Calculated properties

Zr2N2O in I4/mmm (+0.8% biaxial strain in the (001) plane) was studied in r2SCAN meta-GGA, where its volume equals 18.0 Å³ per atom.
CsAgYCl5 in C2/c was studied in r2SCAN+rVV10, where its field gradient Vzz (Cs) equals -5.78 ×10²¹ V/m², its field gradient's asymmetry (Cs) equals 0.93, its quadrupole coupling size (Cs) equals 0.479 MHz, its highest NQR line (Cs) equals 0.093 MHz, its field gradient Vzz (Ag) equals 4.79 ×10²¹ V/m² and its field gradient's asymmetry (Ag) equals 0.83.